Computed values

r2SCAN gives PtBe5 (F-43m) a B/G ratio of 0.99, a longitudinal elastic wave velocity (vl) of 7.35 km/s, a transverse sound velocity of 4.82 km/s, an average speed of sound of 5.28 km/s, a Debye temp. of 760 K and a minimal lattice thermal conductivity (k_min) of 2.2 W/m·K.